First-principles data

compound, symmetry, functional, result
Ge1 Hf1 Ti1, P-62m, PBEsol+DMFT, electronic heat capacity coefficient γ 3.810 mJ/(mol K²)
Ag1 Pd2 Ta1, P4/mmm, r2SCAN, energy above hull 94 meV/atom; cohesive energy 5.01 eV/atom; states at Fermi level 0.53 per eV per atom; unenhanced Sommerfeld coefficient 5.04 mJ/(mol K²); density 12.91 g/cm³; formation energy with spin-orbit coupling -0.247 eV/atom